Formula; Space group; System; Theory; Remark; Result
orthorhombic barium magnesium bismuth antimonide Ba2MgBiSb; Cmc2_1; Cr replacing Mg, in the growth that favours it most; r2SCAN+rVV10 with HSE06 band edges; -; "formation energy with Fermi level at valence band top (charge +3) 1.84 eV; formation energy with Fermi level at valence band top (charge +2) 1.17 eV; formation energy with Fermi level at valence band top (charge +1) 0.97 eV; formation energy with Fermi level at valence band top (charge 0) 1.14 eV; formation energy with Fermi level at valence band top (charge -1) 1.68 eV"
tetragonal Ga2SbP; I-42d; P-on-Sb antisite, in the growth that favours it most; r2SCAN with HSE06 band edges; -; "formation energy with Fermi level at valence band top (charge 0) 0.18 eV; formation energy with Fermi level at valence band top (charge -2) 4.38 eV"
pyrite-type RuTe2; -; O replacing Te, in the growth that favours it most; r2SCAN with HSE06 band edges; further charges may be stable; "formation energy with Fermi level at valence band top (charge +4) 1.48 eV; formation energy with Fermi level at valence band top (charge +3) 1.62 eV; formation energy with Fermi level at valence band top (charge +2) 1.88 eV; formation energy with Fermi level at valence band top (charge +1) 2.24 eV; formation energy with Fermi level at valence band top (charge 0) 2.50 eV"
tetragonal strontium copper oxide SrCu2O4; I4_1/a; Cu self-interstitial, in equilibrium with the phases into which the crystal would decompose; r2SCAN with HSE06 band edges; further charges may be stable; "formation energy with Fermi level at valence band top (charge +2) -0.47 eV; formation energy with Fermi level at valence band top (charge +1) 0.76 eV; formation energy with Fermi level at valence band top (charge 0) 2.86 eV; formation energy with Fermi level at valence band top (charge -1) 4.95 eV"
Mg2Al2S5; P-3m1; Be on Al's site, in the growth that favours it most; r2SCAN+rVV10 with HSE06 band edges; further charges may be stable; "formation energy with Fermi level at valence band top (charge +1) 1.06 eV; formation energy with Fermi level at valence band top (charge 0) 0.54 eV; formation energy with Fermi level at valence band top (charge -1) 1.29 eV"
rhombohedral bismuth zinc zirconium oxide Bi2ZnZrO6; R3; Cr replacing Zr, in the growth that favours it most; r2SCAN with HSE06 band edges; -; "formation energy with Fermi level at valence band top (charge +2) -2.69 eV; formation energy with Fermi level at valence band top (charge +1) -1.24 eV; formation energy with Fermi level at valence band top (charge 0) 0.30 eV; formation energy with Fermi level at valence band top (charge -1) 2.08 eV; formation energy with Fermi level at valence band top (charge -2) 6.10 eV; formation energy with Fermi level at valence band top (charge -3) 9.98 eV"
CsNb4Br11; Pmma; Br vacancy, site 2f at 0.25 0.5 0.58, in the growth that favours it most; r2SCAN+rVV10 with HSE06 band edges; further charges may be stable; formation energy with Fermi level at valence band top (charge +1) 1.08 eV
KAgHfTe2Se; P21/m; Sr on Ag's site, in the growth that favours it most; r2SCAN+rVV10 with HSE06 band edges; -; "formation energy with Fermi level at valence band top (charge +1) 2.26 eV; formation energy with Fermi level at valence band top (charge 0) 2.85 eV"